1. CaCo2SiP (I4mm, tetragonal): HSE06 single-crystal elastic constant C33 199.8 GPa, single-crystal elastic constant C44 121.9 GPa, ν_H 0.179, longitudinal sound velocity v_l (polycrystalline) 7.428 km/s, transverse elastic wave velocity in the polycrystal 4.646 km/s, elastic Debye temperature θ_D 633.0 K